We ran r2SCAN+rVV10 on La3SeS3 (R-3) and found that its energy above hull is 76 meV/atom, its cohesive energy is 5.92 eV/atom, its states at Fermi level is 0.43 per eV per atom, its unenhanced Sommerfeld coefficient is 7.14 mJ/(mol K²) and its density is 5.11 g/cm³.
When cubic PtCaBa₂O₆ (Fm3̄m, no. 225) is calculated with r2SCAN, the energy above hull is 0.0 meV/atom, the cohesive energy is 5.07 eV/atom, the states at Fermi level is 0.31 per eV per atom, the unenhanced Sommerfeld coefficient is 7.2 mJ/(mol K²), the density is 6.86 g/cm³ and the formation energy with spin-orbit coupling is -2.203 eV/atom.
We ran r2SCAN on orthorhombic Rh₂MoB₄ (Immm, no. 71) and found that its energy above hull is 64 meV/atom, its cohesive energy is 6.27 eV/atom, its states at Fermi level is 0.25 per eV per atom, its unenhanced Sommerfeld coefficient is 4.13 mJ/(mol K²) and its density is 8.83 g/cm³.
We ran r2SCAN on rhombohedral chromium aluminum carbide (Cr₂AlC) (R3m, no. 160) and found that its energy above hull is 18 meV/atom, its cohesive energy is 4.66 eV/atom, its states at Fermi level is 0.42 per eV per atom, its unenhanced Sommerfeld coefficient is 4.00 mJ/(mol K²) and its density is 5.28 g/cm³. Experiment gives Cr2AlC (MAX phase, P63/mmc) a Sommerfeld coefficient of 16.2 mJ/(mol K²) (low-temperature heat capacity). Experiment gives Cr2AlC (P63/mmc) a density of 5.21 g/cm³ (ceramic).
We ran r2SCAN on cubic Ni₆Sc₂C (Fm3̄m, no. 225) and found that its energy above hull is 7 meV/atom, its cohesive energy is 5.20 eV/atom, its states at Fermi level is 0.72 per eV per atom, its unenhanced Sommerfeld coefficient is 15.30 mJ/(mol K²) and its density is 7.17 g/cm³.
When Mg3Cu2 (R-3) is calculated with r2SCAN, the energy above hull is 93 meV/atom, the cohesive energy is 2.59 eV/atom, the states at Fermi level is 0.33 per eV per atom, the unenhanced Sommerfeld coefficient is 3.90 mJ/(mol K²) and the density is 3.81 g/cm³.
We ran r2SCAN on Hf2MoB2 (P4/mbm) and found that its energy above hull is 28 meV/atom, its cohesive energy is 6.81 eV/atom, its states at Fermi level is 0.45 per eV per atom, its unenhanced Sommerfeld coefficient is 5.35 mJ/(mol K²), its density is 11.84 g/cm³ and its formation energy with spin-orbit coupling is -0.668 eV/atom.
We ran r2SCAN on Dy2Re3Si5 (P4/mnc) (remark: 4f levels left out) and found that its energy above hull is 0.0 meV/atom, its states at Fermi level is 0.36 per eV per atom, its unenhanced Sommerfeld coefficient is 8.6 mJ/(mol K²), its density is 10.33 g/cm³ and its formation energy with spin-orbit coupling is -0.624 eV/atom.
We ran r2SCAN on orthorhombic RhY₄S₃ (Cmmm, no. 65) and found that its energy above hull is 44 meV/atom, its cohesive energy is 5.72 eV/atom, its states at Fermi level is 0.61 per eV per atom, its unenhanced Sommerfeld coefficient is 11.60 mJ/(mol K²) and its density is 5.24 g/cm³.
When monoclinic Zn₁₁RuZr (C2/m, no. 12) is calculated with r2SCAN, the energy above hull is 75 meV/atom, the cohesive energy is 2.32 eV/atom, the states at Fermi level is 0.38 per eV per atom, the unenhanced Sommerfeld coefficient is 11.4 mJ/(mol K²) and the density is 7.92 g/cm³.
We ran r2SCAN on trigonal CuRh₂Y₃ (P3̄m1, no. 164) and found that its energy above hull is 17 meV/atom, its cohesive energy is 5.19 eV/atom, its states at Fermi level is 0.47 per eV per atom, its unenhanced Sommerfeld coefficient is 6.60 mJ/(mol K²) and its density is 7.35 g/cm³.
When monoclinic InCuPd₄ (C2/m, no. 12) is calculated with r2SCAN, the energy above hull is 57 meV/atom, the cohesive energy is 4.10 eV/atom, the states at Fermi level is 0.36 per eV per atom, the unenhanced Sommerfeld coefficient is 5.16 mJ/(mol K²) and the density is 11.03 g/cm³.
We ran r2SCAN on tetragonal Ga₂WTi₂ (P4/mbm, no. 127) and found that its energy above hull is 77 meV/atom, its cohesive energy is 4.95 eV/atom, its states at Fermi level is 0.56 per eV per atom, its unenhanced Sommerfeld coefficient is 6.65 mJ/(mol K²), its density is 8.95 g/cm³ and its formation energy with spin-orbit coupling is -0.339 eV/atom.
When orthorhombic BiIn₅Mg₆ (Cmmm, no. 65) is calculated with r2SCAN, the energy above hull is 53 meV/atom, the cohesive energy is 2.16 eV/atom, the states at Fermi level is 0.38 per eV per atom, the unenhanced Sommerfeld coefficient is 10.8 mJ/(mol K²), the density is 5.48 g/cm³ and the formation energy with spin-orbit coupling is -0.114 eV/atom.
We ran r2SCAN on D019 SnMg₃ and found that its energy above hull is 83 meV/atom, its cohesive energy is 2.21 eV/atom, its states at Fermi level is 0.45 per eV per atom, its unenhanced Sommerfeld coefficient is 4.28 mJ/(mol K²), its density is 3.59 g/cm³ and its formation energy with spin-orbit coupling is -0.112 eV/atom.
We ran r2SCAN on tetragonal Rh₂MnMg (P4/mmm, no. 123) and found that its energy above hull is 0.0 meV/atom, its cohesive energy is 4.42 eV/atom, its states at Fermi level is 0.59 per eV per atom, its unenhanced Sommerfeld coefficient is 5.60 mJ/(mol K²) and its density is 8.29 g/cm³.